Calculated properties

According to r²SCAN, Cu4Ga3AlSe8 (space group P1) has a shear modulus μ of 32.1 GPa, a modulus of elasticity of 83.5 GPa, a Poisson ratio of 0.30, a density of 5.35 g cm⁻³, a hydrostatic bulk modulus of 70.3 GPa and a universal anisotropy index A^U of 0.78. At the r²SCAN level, Zr8Pd3Au (space group P4/mmm) shows a shear modulus μ of 49.3 GPa, a modulus of elasticity of 131 GPa, a Poisson ratio of 0.33, a density of 8.49 g cm⁻³, a hydrostatic bulk modulus of 129 GPa and a universal anisotropy index A^U of 0.75. At the r²SCAN level, Ir5Al6 (space group Immm, no. 71) shows a shear modulus μ of 114 GPa, a modulus of elasticity of 291 GPa, a Poisson ratio of 0.27, a density of 11.9 g cm⁻³, a hydrostatic bulk modulus of 215 GPa and a universal anisotropy index A^U of 0.10. At the r2SCAN+rVV10 level, C13H18N2O (space group P21, no. 4) shows a shear modulus μ of 4.9 GPa, a modulus of elasticity of 12.7 GPa, a Poisson ratio of 0.31, a density of 1.25 g cm⁻³, a hydrostatic bulk modulus of 10.9 GPa and a universal anisotropy index A^U of 2.1. At the r2SCAN+U level, Sr3ScV2O9 (space group P-3m1, no. 164) shows a shear modulus μ of 98.9 GPa, a modulus of elasticity of 250 GPa, a Poisson ratio of 0.26, a density of 5.14 g cm⁻³, a hydrostatic bulk modulus of 175 GPa and a universal anisotropy index A^U of 0.01. At the r²SCAN level, NbNi4As2 (space group P42/mnm, no. 136) shows a shear modulus μ of 68 GPa and a modulus of elasticity of 184 GPa. According to r²SCAN, Sc10Sn3Sb3 (space group P-62m, no. 189) has a shear modulus μ of 51.2 GPa, a modulus of elasticity of 126 GPa, a Poisson ratio of 0.23, a density of 5.26 g cm⁻³, a hydrostatic bulk modulus of 78.2 GPa and a universal anisotropy index A^U of 0.04. At the r2SCAN+U level, Ba2V(BO3)2 (space group C2/m, no. 12) shows a shear modulus μ of 31.2 GPa, a modulus of elasticity of 84.4 GPa, a Poisson ratio of 0.35, a density of 5.24 g cm⁻³, a hydrostatic bulk modulus of 82.5 GPa and a universal anisotropy index A^U of 8.8. According to r²SCAN, Y2RhAgAl4 (space group Amm2, no. 38) has a shear modulus μ of 52.4 GPa, a modulus of elasticity of 132 GPa, a Poisson ratio of 0.26, a density of 5.36 g cm⁻³, a hydrostatic bulk modulus of 89.1 GPa and a universal anisotropy index A^U of 0.73. According to r²SCAN, Sr3In4Pb (space group Cmcm) has a shear modulus μ of 24.6 GPa, a modulus of elasticity of 60.4 GPa, a Poisson ratio of 0.23, a density of 6.10 g cm⁻³, a hydrostatic bulk modulus of 36.6 GPa and a universal anisotropy index A^U of 0.05. According to r2SCAN+rVV10, Sr3Ge2As4 (space group P21/c, no. 14) has a shear modulus μ of 33 GPa and a modulus of elasticity of 82 GPa. At the r²SCAN level, LiSbSe2 (space group Fd-3m, no. 227) shows a shear modulus μ of 26 GPa and a modulus of elasticity of 64 GPa. According to r²SCAN, La9In4 (space group I4/m, no. 87) has a shear modulus μ of 13.9 GPa, a modulus of elasticity of 37.1 GPa, a Poisson ratio of 0.33, a density of 6.42 g cm⁻³, a hydrostatic bulk modulus of 36.1 GPa and a universal anisotropy index A^U of 1.9. According to r²SCAN, Y4N3F (space group Cmmm, no. 65) has a shear modulus μ of 97.3 GPa, a modulus of elasticity of 238 GPa, a Poisson ratio of 0.22, a density of 5.89 g cm⁻³, a hydrostatic bulk modulus of 144 GPa and a universal anisotropy index A^U of 0.09. At the r²SCAN level, metaboric acid (space group P21, no. 4) shows a shear modulus μ of 86 GPa and a modulus of elasticity of 190 GPa. At the r2SCAN+rVV10 level, Zr(HPO3)2 (space group P-3m1) shows a shear modulus μ of 27.9 GPa, a modulus of elasticity of 69.4 GPa, a Poisson ratio of 0.24, a density of 3.08 g cm⁻³, a hydrostatic bulk modulus of 23.5 GPa and a universal anisotropy index A^U of 7.9. At the r²SCAN level, Ca2Ru2Ga2C (space group C2/m) shows a shear modulus μ of 37.4 GPa, a modulus of elasticity of 96.4 GPa, a Poisson ratio of 0.29, a density of 5.59 g cm⁻³, a hydrostatic bulk modulus of 74.7 GPa and a universal anisotropy index A^U of 1.7. At the r²SCAN level, Nb3Mn8Ga (space group R3m, no. 160) shows a shear modulus μ of 78.2 GPa, a modulus of elasticity of 181 GPa, a Poisson ratio of 0.16, a density of 7.64 g cm⁻³, a hydrostatic bulk modulus of 87.1 GPa and a universal anisotropy index A^U of 0.07. At the r²SCAN level, lithium yttrium double molybdate (space group P-1, no. 2) shows a shear modulus μ of 26.8 GPa, a modulus of elasticity of 68.5 GPa, a Poisson ratio of 0.28, a density of 4.44 g cm⁻³, a hydrostatic bulk modulus of 49.0 GPa and a universal anisotropy index A^U of 1.1. In the lab, LiYMo2O8 (scheelite, I41/a) shows a density of 4.67 g/cm³ (single crystal). At the r²SCAN level, Lu2Ni2In (space group P4/mbm, no. 127) shows a shear modulus μ of 43.5 GPa, a modulus of elasticity of 114 GPa, a Poisson ratio of 0.31, a density of 10.4 g cm⁻³, a hydrostatic bulk modulus of 97.6 GPa and a universal anisotropy index A^U of 0.48. According to r²SCAN, Ca2AuGa (space group Amm2, no. 38) has a shear modulus μ of 12.8 GPa, a modulus of elasticity of 35.0 GPa, a Poisson ratio of 0.36, a density of 5.59 g cm⁻³, a hydrostatic bulk modulus of 39.3 GPa and a universal anisotropy index A^U of 3.5. At the r²SCAN level, K3LaSb2O6 (space group P-3m1) shows a shear modulus μ of 21.5 GPa, a modulus of elasticity of 54.6 GPa, a Poisson ratio of 0.27, a density of 4.12 g cm⁻³, a hydrostatic bulk modulus of 37.8 GPa and a universal anisotropy index A^U of 0.83. At the r²SCAN level, LaV3O9 (space group P21/m, no. 11) shows a shear modulus μ of 21.4 GPa, a modulus of elasticity of 58.6 GPa, a Poisson ratio of 0.37, a density of 4.19 g cm⁻³, a hydrostatic bulk modulus of 61.4 GPa and a universal anisotropy index A^U of 9.8. According to r²SCAN, SrLaZn2Si2 (space group P-3m1, no. 164) has a shear modulus μ of 50.2 GPa, a modulus of elasticity of 120 GPa, a Poisson ratio of 0.20, a density of 4.93 g cm⁻³, a hydrostatic bulk modulus of 64.8 GPa and a universal anisotropy index A^U of 0.26. According to r²SCAN, Ti4Ru3Pt (space group Pmmm, no. 47) has a shear modulus μ of 80.3 GPa, a modulus of elasticity of 215 GPa, a Poisson ratio of 0.34, a density of 9.74 g cm⁻³, a hydrostatic bulk modulus of 222 GPa and a universal anisotropy index A^U of 0.10. At the r²SCAN level, YbCd2 (space group P63/mmc, no. 194) shows a shear modulus μ of 29.6 GPa, a modulus of elasticity of 74.6 GPa, a Poisson ratio of 0.26, a density of 9.12 g cm⁻³, a hydrostatic bulk modulus of 52.1 GPa and a universal anisotropy index A^U of 0.06. According to r²SCAN, Pd2SnGe (space group Pmn21) has a shear modulus μ of 41.9 GPa, a modulus of elasticity of 113 GPa, a Poisson ratio of 0.35, a density of 9.45 g cm⁻³, a hydrostatic bulk modulus of 122 GPa and a universal anisotropy index A^U of 3.0. According to r²SCAN, Bi6MgO4(AsO4)4 (space group P-1) has a shear modulus μ of 32.8 GPa, a modulus of elasticity of 82.3 GPa, a Poisson ratio of 0.26, a density of 7.10 g cm⁻³, a hydrostatic bulk modulus of 53.2 GPa and a universal anisotropy index A^U of 2.0. At the r²SCAN level, LaPd2CuGa2 (space group Cmmm, no. 65) shows a shear modulus μ of 42.0 GPa, a modulus of elasticity of 113 GPa, a Poisson ratio of 0.34, a density of 8.64 g cm⁻³, a hydrostatic bulk modulus of 114 GPa and a universal anisotropy index A^U of 0.24. At the r2SCAN+rVV10 level, calcium selenite (space group Pnma, no. 62) shows a shear modulus μ of 33 GPa and a modulus of elasticity of 86 GPa. At the r²SCAN level, TbCoSn2 (space group P-1, no. 2) shows a shear modulus μ of 33.2 GPa, a modulus of elasticity of 87.5 GPa, a Poisson ratio of 0.32, a density of 8.56 g cm⁻³, a hydrostatic bulk modulus of 78.8 GPa and a universal anisotropy index A^U of 1.2. At the r²SCAN level, TaNi7P2 (space group I4/mmm, no. 139) shows a shear modulus μ of 67.5 GPa, a modulus of elasticity of 183 GPa, a Poisson ratio of 0.36, a density of 9.16 g cm⁻³, a hydrostatic bulk modulus of 215 GPa and a universal anisotropy index A^U of 0.62.